Compound  System  Functional  Remark  Change in electron barrier height upon doping [eV]
C substituting for Ge or Si at the Ti₅Si₃(0001)/Si₀.₅Ge₀.₅(111) interface  0.63 x 10^14 cm^-2  DFT (r2SCAN)  another sort of site lies lower; an idealized interface; this method failed its lab check  -0.02
(110)-oriented MoSi₂ contact on (111)-oriented silicon, with aluminum substituted for silicon at the interface  0.49 x 10^14 cm^-2  DFT (r2SCAN)  an idealized interface; this method failed its lab check  0.04